Computed values

Calculations on Ag$_{3}$Hg [Pm-3m] with DFT-LDA yield a unit cell volume of 67.48 Å³ and a number of atoms in the cell of 4.
Calculations on HfCuLiBr$_{6}$ [R3] with HSE06+D3(BJ) yield a unit cell volume (hexagonal axes) of 698.3 Å³ and a number of atoms in the cell of 27.